Calculated properties

| crystal | symmetry | case | method | remark | result |
|---|---|---|---|---|---|
| Sr2Cu5Al5 | Pmmm | - | DFT (r2SCAN) | - | ⟨q_Bader⟩(Sr) 1.30 e; ⟨q_Bader⟩(Cu) -1.06 e; ⟨q_Bader⟩(Al) 0.54 e |
| Y2ScInN4 | Cmmm | - | DFT-PBEsol | - | V/N 13.2 Å³ per atom |
| cubic gallium phosphide (110)/cubic gallium antimonide (110) interface | - | - | r2SCAN+rVV10 | - | separation work 0.75 J/m^2; minimum interfacial distance 2.39 Å; dipole potential step across the interface 0.40 eV |
| MgCoP4O12 | C2/c | - | r2SCAN+U | - | elastic shear modulus 43.6 GPa; E 108 GPa; ν 0.24; ρ 3.11 g cm⁻³; bulk modulus 67.0 GPa; universal elastic anisotropy (A_U) 0.54 |
| NaOsO3 | Pnma | - | BEEF-vdW | in its own antiferromagnetic order | net magnetic moment μ 0.00 Bohr magnetons per atom |
| BeMnS2 | I-42d | at 3 GPa | DFT-PBEsol | - | orientationally averaged effective hole mass (harmonic average) 1.253 m0; largest single-site spin moment (m_max) 3.838 μB; median photon energy of the optical transitions 4.764 eV |
| Ca2LiO2Br | R-3m | - | DFT (r2SCAN) | - | formation energy from the elements -2.60 eV per atom |
| Cd4Zn2Se2Te3S | P1 | (100) biaxial strain, ε = +2% | Stillinger-Weber (force field) | - | lowest zone-center optical phonon frequency (negative if imaginary) 64.24 cm⁻¹ |
| NiAuIn4 | P4/mmm | - | DFT (r2SCAN) | - | spectral position of the reflectivity minimum 670 nm; R_min at the reflectivity dip 52 % |
| CaLa2YFe | P4/mmm | - | DFT (r2SCAN) | - | formation energy from the elements 0.17 eV per atom |
| TaAl metallic glass | - | - | DFT (r2SCAN) | a learned potential made the glass; some cells are partly ordered | mass density 10.2 g cm⁻³ |
| MgCd3SeTe3 | P3m1 | +1.5% uniaxial strain along [11-20], other dimensions held | hybrid DFT (HSE06) | - | lowest zone-center optical phonon frequency (negative if imaginary) 26.48 cm⁻¹ |
| TiPdZn2 | F-43m | - | DFT (r2SCAN) | - | interband ε_2 at 0.5 eV 0.41; interband ε_2 at 0.75 eV 28; interband ε_2 at 1 eV 56; interband ε_2 at 1.25 eV 44; interband ε_2 at 1.5 eV 27; interband ε_2 at 2 eV 15 |
| Mg2Y2AgAu3 | I4mm | - | DFT-PBEsol | - | formation energy from the elements -0.62 eV per atom |
| Y3Mg3RhCuGa | P-6 | - | DFT (r2SCAN) | - | ⟨q_Bader⟩(Y) 1.52 e; ⟨q_Bader⟩(Mg) 1.30 e; ⟨q_Bader⟩(Rh) -3.02 e; ⟨q_Bader⟩(Cu) -3.03 e; ⟨q_Bader⟩(Ga) -2.42 e |
| Ca2Au4ZnGa3 | P-4m2 | - | DFT (r2SCAN) | - | ε′(633 nm) -15; imaginary part of the relative permittivity at 633 nm 19 |
| Pt2As | C2/m | - | DFT (r2SCAN) | - | ⟨q_Bader⟩(Pt) -0.23 e; ⟨q_Bader⟩(As) 0.46 e |
| Mg3MoAs4 | Pmn21 | - | HISS+SOC | without LO-TO splitting | highest Γ-point phonon frequency 327 cm⁻¹ |
| CsHPO3F | P-1 | - | DFT (r2SCAN) | - | elastic shear modulus 6.5 GPa; E 17.3 GPa; ν 0.33; ρ 3.38 g cm⁻³; bulk modulus 15.6 GPa; universal elastic anisotropy (A_U) 1.2 |
| ordered In0.2Al0.8As | I-4m2 | - | r2SCAN+rVV10 | - | V/N 23.7 Å³ per atom |
| C10H7BF2 | P21/c | - | r2SCAN+rVV10 | - | average atomic basin volume of carbon from Bader analysis 10.9 Å3; average atomic basin volume of hydrogen from Bader analysis 6.5 Å3; average atomic basin volume of boron from Bader analysis 2.0 Å3; average atomic basin volume of fluorine from Bader analysis 17.1 Å3 |
| CuInAl3GaO8 | R3m | - | BEEF-vdW | doubtful: it includes the strain energy of another functional's geometry | formation energy from the elements -2.24 eV per atom |
| RbKRuCl6 | P312 | - | r2SCAN+rVV10 | - | EFG V_zz (Rb) 0.37 ×10²¹ V/m²; η of the EFG at Rb 0.43; magnitude of e²qQ/h at the Rb site 1.19 MHz; highest ν_NQR(Rb) 0.612 MHz; EFG V_zz (K) 1.68 ×10²¹ V/m²; η of the EFG at K 0.02 |
| Ba4N2BrI | C2/m | - | DFT (r2SCAN) | - | V/N 30.6 Å³ per atom |